{"formula": "Sn2Ta3SbO12", "sg": "P1", "xc": "HSEsol", "remark": "doubtful: it includes the strain energy of another functional's geometry", "energy of mixing ΔE_mix (reference states: SnSb2O6 and SnTa2O6, both in space group C2/c) [meV atom⁻¹]": -12.54}
{"formula": "C4H6CdN8S2", "sg": "P21/c", "xc": "r2SCAN+rVV10", "elastic modulus c46 [GPa]": 2.4}
{"formula": "Ni2Ru", "sg": "C2/m", "xc": "r²SCAN", "magnetisation μ0M [T]": 0.43, "spin polarization P at the Fermi energy [%]": -31}
{"formula": "Cs2KCd2Cl7", "sg": "I4/mmm", "xc": "HSE", "calculated smallest direct gap [eV]": 4.50, "bandgap calculated with spin–orbit coupling (SOC) [eV]": 3.88}